{"compound": "TlNbO3 (thallium niobate)", "space_group": "P4mm", "method": "r2SCAN+rVV10", "unit cell volume (Z = 1) [Å³]": 75.85, "volume per atom [Å³]": 15.17}
{"compound": "Ni2ZrAl", "space_group": "Fm-3m", "method": "PBE0", "cell volume V [Å³]": 225.0, "number of atoms in the cell": 16}
{"compound": "Ag2Pt3Zn", "space_group": "P4/mmm", "method": "optB88-vdW", "cell volume V (Z = 1) [Å³]": 96.76}
{"compound": "SnTc2O8", "space_group": "P-3", "method": "vdW-DF3-opt2", "conventional cell volume (Z = 1) [Å³]": 204.1}
{"compound": "C6H9TlF3NO", "space_group": "P2_1/c", "method": "rVV10", "volume of the conventional unit cell (Z = 4) [Å³]": 834.0}
{"compound": "MgRh2Si", "space_group": "Fm-3m", "method": "DFT-r2SCAN", "unit cell volume (Z = 4) [Å³]": 210.7}
{"compound": "Zr4TaNbSi4", "space_group": "P4/m", "method": "DFT (LDA)", "volume of the unit cell [Å³]": 169.0, "number of formula units Z": 1}
{"compound": "NaRhSe2", "space_group": "R-3m", "method": "DFT-r2SCAN", "unit cell volume (hexagonal axes, Z = 3) [Å³]": 244.2}
{"compound": "SbAs (antimony arsenide)", "space_group": "Pnma", "method": "r2SCAN+rVV10", "cell volume V [Å³]": 218.2, "number of formula units Z": 4, "volume per atom [Å³]": 27.28}
{"compound": "Cu4Hg2SiGeS8", "space_group": "Pm", "method": "HISS", "volume of the conventional unit cell (16 atoms) [Å³]": 314.1}
{"compound": "bcc lithium", "method": "DFT-PBEsol", "unit cell volume [Å³]": 40.89, "number of atoms in the cell": 2, "volume per atom [Å³]": 20.44}
{"compound": "B1 rubidium chloride", "method": "r2SCAN+D3(BJ)", "cell volume V (Z = 4) [Å³]": 280.9}
{"compound": "LaAuInGa2", "space_group": "Imm2", "method": "DFT-r2SCAN", "cell volume V [Å³]": 221.4, "number of atoms in the cell": 10}
{"compound": "Ag6Cd2HgSn3S6Se6", "space_group": "P1", "method": "PET-OMAD-S (machine-learned potential)", "unit cell volume (24 atoms) [Å³]": 611.3}
{"compound": "AlBAs2", "space_group": "P-4m2", "method": "DFT (LDA)", "cell volume (8 atoms) [Å³]": 141.0}
{"compound": "MgPtSn", "space_group": "F-43m", "method": "DFT-r2SCAN", "cell volume [Å³]": 249.7, "number of atoms in the cell": 12, "volume per atom [Å³]": 20.81}